{"compound": "NpO2(SO4)", "space_group": "P21/c", "method": "r2SCAN", "sizes of spin moments (with spin-orbit coupling, Np) [μB]": 0.70, "net spin moment (with spin-orbit coupling) [μB per formula unit]": 0.91}
{"compound": "KCrP2Se4S3", "space_group": "C2", "method": "r²SCAN+rVV10", "field gradient Vzz (K) [×10²¹ V/m²]": -1.39, "field gradient's asymmetry (K)": 0.92, "quadrupole coupling size (K) [MHz]": 2.03, "highest NQR line (K) [MHz]": 1.15, "field gradient Vzz (Cr) [×10²¹ V/m²]": -1.37, "field gradient's asymmetry (Cr)": 0.04}
{"compound": "Li4TeO5", "space_group": "P-1", "method": "r²SCANh", "remark": "without LO-TO splitting", "highest zone-center phonon frequency [cm⁻¹]": 764}
{"compound": "amorphous Co0.63Fe0.13Cr0.05B0.19", "method": "r2SCAN", "remark": "a learned potential made the glass", "harmonic heat capacity (500 K) [J/(g K)]": 0.480, "harmonic heat capacity (600 K) [J/(g K)]": 0.488}
{"compound": "NaAuThSe3", "space_group": "Cmcm", "method": "r²SCAN+rVV10", "quadrupole coupling size (Th) [MHz]": 847, "highest NQR line (Th) [MHz]": 238}
{"compound": "TbWB4", "space_group": "Pbam", "method": "r2SCAN", "remark": "4f levels left out", "computed least direct gap [eV]": 0.40, "computed band gap with spin-orbit coupling [eV]": 0.27, "computed least direct gap with spin-orbit coupling [eV]": 0.41}
{"compound": "Mn2MoSi", "space_group": "Fm-3m", "method": "PBEsol", "formation energy [eV per atom]": -0.31}
{"compound": "Eu2P3O10", "space_group": "Cm", "method": "r2SCAN", "shear modulus [GPa]": 39.9, "Young's modulus [GPa]": 103, "Poisson ratio": 0.29, "density [g/cm³]": 4.89, "hydrostatic bulk modulus [GPa]": 81.1, "universal anisotropy index": 0.29}